First-principles data

1. LuBi₃O₆ (space group R3̄, #148): G0W0 from r2SCAN lowest direct QP gap from one-shot GW starting from r2SCAN 3.86 eV, G₀W₀/r²SCAN gap difference E_g(direct) − E_g(fundamental) 0.12 eV
2. Ruddlesden-Popper Ba2PbO4 (space group I4/mmm), start: r²SCAN: G0W0 from r2SCAN lowest direct QP gap from one-shot GW starting from r2SCAN 3.28 eV, G₀W₀/r²SCAN gap difference E_g(direct) − E_g(fundamental) 0.60 eV
3. gamma′-GaSe (space group R-3m), start: r²SCAN: G0W0 from r2SCAN lowest direct QP gap from one-shot GW starting from r2SCAN 2.09 eV, G₀W₀/r²SCAN gap difference E_g(direct) − E_g(fundamental) 0.00 eV; vs expt.: GaSe (ε, P-6m2): smallest direct gap 2.03 eV (single crystal, optical absorption)